Computed values

crystal & space group & case & functional & remark & result \\
\hline
PbZnTe2 & P4/mmm & - & PBEsol+D3(BJ) & - & calculated band gap 0.0 eV \\
Mg$_{3}$Au$_{2}$In(110) surface & Pmc2$_{1}$ & d$_{slab}$ = 11.9 Å & r²SCAN & doubtful & density of states within about 0.2 eV of the Fermi energy 0.333 states/eV per atom \\
ZnCr2O4 & Fd-3m & on the r2SCAN+U structure & r2SCAN+U with independent particles and G0W0's gap, where absorption reaches 1 per μm & - & calculated E$_{g}$^opt 4.34 eV \\
Ba$_{3}$CaPdO$_{6}$ & R$\bar{3}$c & electron carriers & r2SCAN + SOC & The electrons are so heavy that they may hop rather than move in bands, which the calculation assumes & thermoelectric power at 600 K and a carrier density of 1e+18 cm⁻³ -812 μV/K; thermoelectric power at 600 K and a carrier density of 1e+19 cm⁻³ -614 μV/K; thermoelectric power at 600 K and a carrier density of 1e+20 cm⁻³ -416 μV/K; thermoelectric power at 600 K and a carrier density of 1e+21 cm⁻³ -216 μV/K \\